Computed values

rhombohedral CaH6Sm3 (R-3m) / DFT-PBE / unit-cell volume (hexagonal axes): 940.2 Å³ / number of atoms in the cell: 60 / volume per atom: 15.67 Å³
orthorhombic Ag2Mg3SnZr2 (Fmmm) / SevenNet-0 (machine-learned potential) / volume of the unit cell (Z = 4): 663.0 Å³
monoclinic BaFSe (C2/m) / DFT-r2SCAN / cell volume V: 905.4 Å³ / number of atoms in the cell: 36 / volume per atom: 25.15 Å³
hexagonal GePd2 / PBE+D3 / volume of the conventional unit cell (9 atoms): 133.3 Å³